Simulation summary

CsSc(HPO4)2 (P21/c)
functional: r²SCAN
shortest H–O distance: 0.97 Å
shortest P–O distance: 1.51 Å
shortest Sc–O distance: 2.06 Å
shortest Cs–O distance: 3.08 Å

C10H19Br2N3 (P21)
functional: r²SCAN+rVV10
shortest H–N distance: 1.02 Å
shortest C–H distance: 1.08 Å
shortest C–N distance: 1.33 Å
shortest H–Br distance: 2.27 Å

Ba3La2Ge4 (P2_1/c, #14)
functional: r²SCAN
NN Ge–Ge separation: 2.57 Å
shortest La–Ge distance: 3.16 Å
shortest Ba–Ge distance: 3.36 Å

CaMn3O6 (P2_1/c, #14)
functional: r²SCAN+U
shortest Mn–O distance: 1.83 Å
shortest Ca–O distance: 2.24 Å

Ba2Pd5Si4 (Fmmm, #69)
functional: r²SCAN
shortest Pd–Si distance: 2.44 Å
shortest Ba–Pd distance: 3.49 Å

NiPtZn (C2/m, #12)
functional: r²SCAN
shortest Pt–Zn distance: 2.56 Å
shortest Ni–Zn distance: 2.60 Å
NN Ni–Ni separation: 2.61 Å

C12H44Cl2MnN8O10 (P-1)
functional: r²SCAN+U+rVV10
shortest H–O distance: 0.97 Å
shortest H–C distance: 1.09 Å
shortest N–C distance: 1.47 Å
shortest H–Cl distance: 2.15 Å
shortest Mn–O distance: 2.15 Å

NaLiGe2F6 (C2/c, #15)
functional: r²SCAN
shortest Ge–F distance: 1.83 Å
shortest Li–F distance: 1.83 Å
shortest Na–F distance: 2.21 Å

CrV3(PO4)6 (R3, #146)
functional: r²SCAN+U
shortest P–O distance: 1.49 Å
shortest V–O distance: 1.81 Å
shortest Cr–O distance: 1.95 Å

Cu6InGa (Pmm2, #25)
functional: r²SCAN
NN Cu–Cu separation: 2.53 Å
shortest Cu–Ga distance: 2.59 Å
shortest Cu–In distance: 2.67 Å

ScRh2Zn (P4/mmm, #123)
functional: r²SCAN
shortest Rh–Zn distance: 2.67 Å
shortest Sc–Rh distance: 2.67 Å

YCu2P2 (P-3m1)
functional: r²SCAN
shortest Cu–P distance: 2.33 Å
shortest Y–P distance: 2.82 Å

CsK2Br3 (P-3m1, #164)
functional: r²SCAN+rVV10
shortest K–Br distance: 3.29 Å
shortest Cs–Br distance: 3.57 Å

Sr2ZnGe2Si (P6_3/mmc, #194)
functional: r²SCAN
shortest Zn–Si distance: 2.44 Å
NN Ge–Ge separation: 2.62 Å
shortest Sr–Ge distance: 3.18 Å

ScTaAl2 (P4/mmm, #123)
functional: r²SCAN
shortest Ta–Al distance: 2.88 Å
NN Sc–Sc separation: 2.89 Å

MgInVO4 (C2/m, #12)
functional: r²SCAN+U
shortest Mg–O distance: 1.97 Å
shortest V–O distance: 2.05 Å
shortest In–O distance: 2.14 Å

Fr2PuO4 (I4/mmm, #139)
functional: r²SCAN+U
shortest Pu–O distance: 1.87 Å
shortest Fr–O distance: 3.17 Å

Na2O2·8H2O (C2/c)
functional: r²SCAN+rVV10
shortest O–H distance: 0.97 Å
NN O–O separation: 1.48 Å
shortest Na–O distance: 2.35 Å

Y2Sc3Si4 (Pnma, #62)
functional: r²SCAN
NN Si–Si separation: 2.54 Å
shortest Sc–Si distance: 2.73 Å
shortest Y–Si distance: 2.94 Å

FrAmBr6 (R-3m)
functional: r²SCAN+rVV10
shortest Am–Br distance: 2.70 Å
shortest Fr–Br distance: 3.83 Å

C10H15Br2Cl3O (P2_1, #4)
functional: r²SCAN+rVV10
shortest H–O distance: 0.97 Å
shortest C–H distance: 1.08 Å
NN C–C separation: 1.33 Å
shortest C–Cl distance: 1.74 Å
shortest C–Br distance: 1.97 Å

Sc5GaS4 (I4/m, #87)
functional: r²SCAN
shortest Sc–S distance: 2.62 Å
shortest Sc–Ga distance: 2.64 Å

UCu5Sn (P6_3/mmc, #194)
functional: r²SCAN
NN Cu–Cu separation: 2.48 Å
shortest Cu–Sn distance: 2.64 Å
shortest U–Cu distance: 2.86 Å

ScSnTe3 (P2_1/m, #11)
functional: r²SCAN+rVV10
shortest Sc–Te distance: 2.83 Å
shortest Sn–Te distance: 2.96 Å